Task: estimate the r²SCAN result for Ta4W3Pt [Pmmm, #47].
Answer: number of electrons in occupied 5d states per Ta atom 3.9, occupied Ta 5d band center relative to the Fermi level -2.65 eV, number of electrons in occupied 5d states per W atom 5.1, occupied W 5d band center relative to the Fermi level -2.29 eV, number of electrons in occupied 5d states per Pt atom 8.7 and occupied Pt 5d band center relative to the Fermi level -4.67 eV